Computed values

* CaAl2Si2-type BaCd2As2: PET-OMat-S (machine-learned potential) unit-cell volume (5 atoms) 142.3 Å³, volume per atom 28.46 Å³
* RbSmO2 in R-3m: r2SCAN unit-cell volume (hexagonal axes) 218.6 Å³, number of atoms in the cell 12
* AlB4N5 in Imm2: r2SCAN unit-cell volume 134.2 Å³, number of formula units Z 2, volume per atom 6.712 Å³
* IrRhGe4 in I41/amd: r2SCAN+SOC unit-cell volume 411.0 Å³, number of formula units Z 4
* AgCuNiSn in F-43m: PBE unit-cell volume (Z = 4) 246.4 Å³, volume per atom 15.40 Å³
* Cd2PbP2 in P-4m2: vdW-DF-cx unit-cell volume 114.3 Å³, number of atoms in the cell 5
* wurtzite GaN: PBE unit-cell volume 47.06 Å³, number of atoms in the cell 4
* Cd3HgS4 in Amm2: HSE12 unit-cell volume (16 atoms) 408.7 Å³
* MgSn3O4 in Cm: SevenNet-l3i5+D3(BJ) (machine-learned potential) (remark: doubtful: it relaxed to a cell whose proportions differ from the given one's by over 8%) unit-cell volume 247.4 Å³, number of formula units Z 2
* Co3Ni3In2 in Fmmm: SevenNet-0 (machine-learned potential) unit-cell volume (32 atoms) 420.7 Å³
* ZnGeAs2 in R3m: PET-MAD-S 1.6 (machine-learned potential) unit-cell volume (hexagonal axes, 12 atoms) 273.8 Å³
* Ba3TaSe6 in C2/m: r2SCAN unit-cell volume 644.4 Å³, number of atoms in the cell 20
* Li4ThGeN4 in P21/m: r2SCAN unit-cell volume 240.0 Å³, number of formula units Z 2
* C5H8F4N2O in C2/c: r2SCAN+rVV10 unit-cell volume 675.2 Å³, number of atoms in the cell 80, volume per atom 8.440 Å³
* Ba3In2As2P2 in Cm: HSE06 unit-cell volume (18 atoms) 557.2 Å³, volume per atom 30.96 Å³
* LaMoO4 in P21/c: r2SCANh unit-cell volume (Z = 4) 319.4 Å³, volume per atom 13.31 Å³
* SnRuN2 in R3m: rev-vdW-DF2 unit-cell volume (hexagonal axes, Z = 3) 182.7 Å³
* BaO4Br2 in Ccce: r2SCAN unit-cell volume (28 atoms) 541.5 Å³, volume per atom 19.34 Å³
* YScZnNi in F-43m: LDA unit-cell volume 282.2 Å³, number of atoms in the cell 16
* Zr2CTe in P63/mmc: LDA unit-cell volume 138.3 Å³, number of formula units Z 2, volume per atom 17.29 Å³
* Lu4Ag2LiCuS8 in Cm: RPBE unit-cell volume 727.3 Å³, number of atoms in the cell 32
* rutile SnO2: PBEsol unit-cell volume 72.69 Å³, number of atoms in the cell 6, volume per atom 12.12 Å³
* Ba2Zn4Ge3Si in P-4m2: r2SCAN unit-cell volume 213.0 Å³, number of formula units Z 1
* Ca2AcMg4Ge4 in Immm: r2SCAN unit-cell volume (Z = 2) 513.5 Å³